Computed values

[derived from HSE06, and from the Bethe-Salpeter equation (on r²SCAN's bands, from G0W0's gap), with any spin-orbit correction] Cs3SbF6 (R3, No. 146), gap: G0W0: lowest bright exciton energy (incl. any SOC shift) = 5.71 eV